Crystal; Symmetry; Functional; Remark; Result
PdFe; #221; MACE-MPA-0 (machine-learned potential); not the ground state; "conventional cell volume 28.70 Å³; number of atoms in the cell 2"
Cd2HgTe3; #44; DFT (PBE); -; "conventional cell volume 438.1 Å³; number of formula units Z 2"
Cs4Rb4Po; #87; r2SCAN meta-GGA; -; conventional cell volume (Z = 2) 1637 Å³
RbLaSe2; #166; CHGNet 0.3.0 (machine-learned potential); -; conventional cell volume (hexagonal axes, 12 atoms) 416.0 Å³
Ga5AlN6; P3m1; GFN1-xTB (tight binding); -; "conventional cell volume 154.3 Å³; number of formula units Z 1; volume per atom 12.86 Å³"
rock-salt rubidium hydride; -; r2SCAN meta-GGA; -; conventional cell volume (Z = 4) 215.8 Å³
WNbO4; #44; SOGGA; -; "conventional cell volume 196.7 Å³; number of atoms in the cell 12"
Ag5Ga4Te9; #5; r2SCAN meta-GGA; -; "conventional cell volume 1106 Å³; number of formula units Z 2"
Sr2RhCdN; #123; WC; -; "conventional cell volume 109.2 Å³; number of atoms in the cell 5; volume per atom 21.83 Å³"
MoPt2-type VPt2; -; DFT-LDA; -; "conventional cell volume (6 atoms) 83.48 Å³; volume per atom 13.91 Å³"
LaYZnAl; #44; HSE06 hybrid DFT; -; conventional cell volume (8 atoms) 203.7 Å³
hexagonal rhenium diboride; -; rVV10; -; conventional cell volume (6 atoms) 55.92 Å³